{"compound": "Mg₃RhAg₂", "space_group": "P-3m1", "method": "r²SCAN", "electrons per atom (filled shells, Rh 4d)": 9.0, "band centre from the Fermi level (filled shells, Rh 4d) [eV]": -1.91, "electrons per atom (filled shells, Ag 4d)": 9.9, "band centre from the Fermi level (filled shells, Ag 4d) [eV]": -5.44}
{"compound": "NH₄W(N₂H₅)S₄", "space_group": "Pnma", "method": "r2SCAN+rVV10", "electrons per atom (filled shells, W 5d)": 4.6, "band centre from the valence band top (filled shells, W 5d) [eV]": -3.15, "electrons per atom (filled shells, N 2p)": 3.9, "band centre from the valence band top (filled shells, N 2p) [eV]": -8.18, "electrons per atom (filled shells, H 1s)": 0.5, "band centre from the valence band top (filled shells, H 1s) [eV]": -8.55}
{"compound": "CeCoAl₄", "space_group": "Pmma", "method": "r²SCAN", "electrons per atom (filled shells, Al 3p)": 2.1, "band centre from the Fermi level (filled shells, Al 3p) [eV]": -3.64}
{"compound": "K2Mg2SbAs", "space_group": "P4mm", "method": "r2SCAN+rVV10", "electrons per atom (filled shells, K 3p)": 6.0, "band centre from the valence band top (filled shells, K 3p) [eV]": -14.53, "electrons per atom (filled shells, Sb 5s)": 1.8, "band centre from the valence band top (filled shells, Sb 5s) [eV]": -8.43, "electrons per atom (filled shells, Sb 5p)": 4.9, "band centre from the valence band top (filled shells, Sb 5p) [eV]": -1.41}
{"compound": "La₁₂Ni₆Al", "space_group": "Im-3", "method": "r²SCAN", "electrons per atom (filled shells, Al 3p)": 2.2, "band centre from the Fermi level (filled shells, Al 3p) [eV]": -1.23}
{"compound": "Zr3Cr2Ga6", "space_group": "Pmmn", "method": "r²SCAN", "electrons per atom (filled shells, Zr 4d)": 3.1, "band centre from the Fermi level (filled shells, Zr 4d) [eV]": -2.16, "electrons per atom (filled shells, Cr 3d)": 5.0, "band centre from the Fermi level (filled shells, Cr 3d) [eV]": -2.22, "electrons per atom (filled shells, Ga 4s)": 1.1, "band centre from the Fermi level (filled shells, Ga 4s) [eV]": -6.77}
{"compound": "CaMgO₂", "space_group": "Pnma", "method": "r²SCAN", "electrons per atom (filled shells, O 2p)": 5.5, "band centre from the valence band top (filled shells, O 2p) [eV]": -1.95}
{"compound": "AgCrF₄", "space_group": "Pmna", "method": "r2SCAN+U", "electrons per atom (filled shells, Ag 4d)": 9.9, "band centre from the valence band top (filled shells, Ag 4d) [eV]": -1.01, "electrons per atom (filled shells, Cr 3d)": 3.8, "band centre from the valence band top (filled shells, Cr 3d) [eV]": -2.77, "electrons per atom (filled shells, F 2p)": 5.6, "band centre from the valence band top (filled shells, F 2p) [eV]": -4.41}
{"compound": "HfPtSi₂", "space_group": "Cmcm", "method": "r²SCAN", "electrons per atom (filled shells, Hf 5d)": 3.2, "band centre from the Fermi level (filled shells, Hf 5d) [eV]": -3.03, "electrons per atom (filled shells, Pt 5d)": 8.9, "band centre from the Fermi level (filled shells, Pt 5d) [eV]": -5.33, "electrons per atom (filled shells, Si 3p)": 2.9, "band centre from the Fermi level (filled shells, Si 3p) [eV]": -5.15}
{"compound": "C₁₁H₇O₃Re", "space_group": "P-1", "method": "r2SCAN+rVV10", "electrons per atom (filled shells, O 2p)": 4.5, "band centre from the valence band top (filled shells, O 2p) [eV]": -5.62}
{"compound": "Ba₂Rh₅Ge₄", "space_group": "Fmmm", "method": "r²SCAN", "electrons per atom (filled shells, Ge 4p)": 2.8, "band centre from the Fermi level (filled shells, Ge 4p) [eV]": -3.65}
{"compound": "RaAgO2", "space_group": "P4/mmm", "method": "r²SCAN", "electrons per atom (filled shells, Ag 4d)": 9.4, "band centre from the Fermi level (filled shells, Ag 4d) [eV]": -4.08, "electrons per atom (filled shells, O 2p)": 5.2, "band centre from the Fermi level (filled shells, O 2p) [eV]": -2.09}